DFT results

Task: estimate the PET-OMat-S (machine-learned potential) result for tetragonal RhCo₄ [I4/m, No. 87].
Answer: volume of the conventional unit cell (10 atoms) 116.7 Å³

Task: estimate the PBEsol result for IrCu7 [P4/mmm].
Answer: cell volume 93.82 Å³ and number of atoms in the cell 8

Task: estimate the r2SCAN result for rhombohedral NbV₂C₂ [R-3m, No. 166].
Answer: cell volume V (hexagonal axes) 166.9 Å³ and number of atoms in the cell 15

Q: What does MS2 give for CdCl2-type NiCl₂?
A: The unit-cell volume (hexagonal axes, 9 atoms) is 192.9 Å³.

Task: estimate the TM result for AlB2-type HfB₂ [P6/mmm, No. 191].
Answer: volume of the conventional unit cell (Z = 1) 29.19 Å³ and volume per atom 9.729 Å³

Task: estimate the r²SCAN+rVV10 result for triclinic Tl₂Re₃Cl₁₈ [P1, No. 1].
Answer: unit cell volume 593.2 Å³ and number of formula units Z 1

Task: estimate the SevenNet-l3i5+D3(BJ) (machine-learned potential) result for rhombohedral In₂PbZrO₆ [R3, No. 146].
Answer: volume of the conventional unit cell (hexagonal axes) 422.4 Å³ and number of atoms in the cell 30

Task: estimate the r2SCAN result for orthorhombic Sc₃Pd₄Ge₄ [Immm, No. 71].
Answer: cell volume V (Z = 2) 376.2 Å³ and volume per atom 17.10 Å³

Q: What does MACE-MPA-0 (machine-learned potential) give for tetragonal MgCdY₆Si₄ [P4/mmm, No. 123]?
A: The unit-cell volume is 280.3 Å³ and the number of formula units Z is 1.

Q: What does r²SCAN+U give for monoclinic BaGaWO₅ [C2/c, No. 15]?
A: The unit cell volume (Z = 4) is 459.8 Å³.

Task: estimate the r2SCAN result for Nb2Co [I4/mcm].
Answer: volume of the conventional unit cell 184.8 Å³, number of formula units Z 4 and volume per atom 15.40 Å³

Q: What does HSE06+D3(BJ) give for monoclinic Te₄O₄SeS₃ [Cm, No. 8]?
A: The cell volume (24 atoms) is 431.2 Å³.

Q: What does MACE-MPA-0 (machine-learned potential) give for VSi [P213]?
A: The conventional cell volume is 106.1 Å³ and the number of formula units Z is 4.

Q: What does PBEsol give for tetragonal GdPt₃Ge [P4mm, No. 99]?
A: The cell volume V (Z = 1) is 91.95 Å³.

Task: estimate the HSE06 result for monoclinic NaAg(CN)₂ [C2/c, No. 15].
Answer: unit cell volume (Z = 4) 446.6 Å³ and volume per atom 18.61 Å³

Q: What does PBEsol give for cubic VW₃ [Fm-3m, No. 225]?
A: The unit cell volume is 239.7 Å³, the number of formula units Z is 4 and the volume per atom is 14.98 Å³.

Q: What does LDA give for HfRu2B2 [I4/mmm]?
A: The unit-cell volume is 116.2 Å³ and the number of formula units Z is 2.

Q: What does r2SCAN give for trigonal ordered Cd₀.₅Zn₀.₅Te [P3m1, No. 156]?
A: The volume of the unit cell (4 atoms) is 127.4 Å³.

Task: estimate the LAK result for cubic ZrCr₂Mn [F-43m, No. 216].
Answer: conventional cell volume 225.0 Å³, number of atoms in the cell 16 and volume per atom 14.06 Å³

Q: What does HSE06 give for rhombohedral BaCrF₆ [R-3, No. 148]?
A: The unit cell volume (hexagonal axes, Z = 3) is 457.7 Å³.

Task: estimate the PBEsol result for tetragonal Sc₅Ni₃ [P4/mmm, No. 123].
Answer: cell volume (8 atoms) 141.4 Å³

Task: estimate the r²SCAN+rVV10 result for trigonal GeSiTe₃ [P-31m, No. 162].
Answer: cell volume (10 atoms) 290.0 Å³

Q: What does PET-OMat-S (machine-learned potential) give for orthorhombic TaWCr₂P₄ [Amm2, No. 38]?
A: The conventional cell volume is 221.0 Å³ and the number of formula units Z is 2.

Task: estimate the MACE-MPA-0+D3(BJ) (machine-learned potential) result for monoclinic InCu₇O₄ [C2/m, No. 12].
Answer: cell volume V 329.8 Å³ and number of atoms in the cell 24